Simulation summary

Bi2YbO4Cl (P4/mmm, no. 123), for T = 600 K
functional: DFT-r2SCAN
κ_ph: 3.5 W/(m K)
κ_lat without phonon-isotope scattering: 3.5 W/(m K)
κ_L at 100 nm grain size: 3.0 W/(m K)
lattice thermal diffusivity: 1.4 mm²/s
isochoric volumetric heat capacity: 2.41 MJ/(m³ K)
heat-capacity-weighted anharmonic linewidth (% of frequency): 5.9